Simulation summary

DFT (PBEsol) run on cubic HfNb2O7 (hafnium niobium oxide) [Pa-3], same cell size and shape as HfV2O7 finished: static dielectric constant κ = 11
r2SCAN+U and HSE06 run on GaVO3 [P63/mmc] finished: static dielectric constant κ = 38
r2SCAN and r2SCAN+rVV10 run on monoclinic InGeS3 [C2/m] finished: static dielectric constant κ = 13
DFT (r2SCAN) run on monoclinic Ba2YCu5S6 (barium yttrium copper sulfide) [C2/m] finished: static dielectric constant κ = 15
DFT (PBEsol) run on orthorhombic CaMgS2 (calcium magnesium sulfide) [Cmcm] finished: static dielectric constant κ = 22
DFT (LDA) run on cubic RbCaIrH6 (rubidium calcium iridium hydride) [F-43m] finished: static dielectric constant κ = 13
DFT (r2SCAN) run on monoclinic Ca2P2Se6 [P21/c] finished: static dielectric constant κ = 11
r2SCAN+D3(BJ)-ATM run on rhombohedral KInC2O6 [R-3] finished: static dielectric constant κ = 7
DFT (r2SCAN) run on CsBiNb2O7 [Pmc21] finished: static dielectric constant κ = 25
r2SCAN and r2SCAN+rVV10 run on Bi2Hg3S2Cl8 [C2/m] finished: static dielectric constant κ = 16
DFT (r2SCAN) run on monoclinic silver monofluorophosphate [C2/c] finished: static dielectric constant κ = 8
DFT (PBEsol) run on rhombohedral cesium niobate [R3m] finished: static dielectric constant κ = 13
DFT (r2SCAN) run on hexagonal Pr3WO6Cl3 [P63/m] finished: static dielectric constant κ = 16
DFT (r2SCAN) run on tetragonal BaMgPF [P4/nmm] finished: static dielectric constant κ = 13
r2SCAN and r2SCAN+rVV10 run on δ-rubidium lead iodide finished: static dielectric constant κ = 12
r2SCAN+D3(BJ)-ATM run on AlVO4 [F-43m] finished: static dielectric constant κ = 4
PBE0 run on ilmenite magnesium metastannate finished: static dielectric constant κ = 10 [observed: MgSnO3 (phase not stated): static permittivity 33 (ceramic, 293 K, at 1 MHz)]
DFT (PBEsol) run on monoclinic CsNa2TaSeS3 [Cm] finished: static dielectric constant κ = 8
DFT (r2SCAN) run on SrThCl6 [R-3], +0.75% shear strain between [11-20] and [0001] finished: static dielectric constant κ = 7
r2SCAN+U and HSE06 run on LiCrSi2O6 [C2/c] finished: static dielectric constant κ = 8
DFT (PBEsol) run on Ca4PbTeSe4 [I4/m] finished: static dielectric constant κ = 19
DFT (r2SCAN) run on α-potassium octahydrotriborate finished: static dielectric constant κ = 5
r2SCAN and r2SCAN+rVV10 run on hexagonal CsErS2 (cesium erbium sulfide) [P63/mmc] finished: static dielectric constant κ = 11
DFT (LDA) run on B1 sodium fluoride finished: static dielectric constant κ = 5 [observed: static permittivity 5.05]
r2SCAN+U and PBEsol+U run on rhombohedral cobalt metastannate [R3c] finished: static dielectric constant κ = 13
DFT (r2SCAN) run on tetragonal CuInGeS4 [I-4], (100)-plane biaxial strain: +2% finished: static dielectric constant κ = 10
r2SCAN and r2SCAN+rVV10 run on hexagonal tungsten diselenide [P-6m2] finished: static dielectric constant κ = 11 [observed: WSe2 (P63/mmc): static permittivity 9 (along c)]
hybrid DFT (HSE06) run on BaWO3F2 [Pmn21] finished: static dielectric constant κ = 16
DFT (PBEsol) run on monoclinic cadmium metastannate [P21/m] (remark: doubtful) finished: static dielectric constant κ = 10
DFT (r2SCAN) run on monoclinic MgHgS2 (magnesium mercury sulfide) [Cm] finished: static dielectric constant κ = 12
r2SCAN+U and HSE06 run on tetragonal Cs3MnF7 (cesium manganese fluoride) [P4/mbm] finished: static dielectric constant κ = 8
DFT (r2SCAN) run on monoclinic Mg4Ga2AsPN8 [Pm] finished: static dielectric constant κ = 9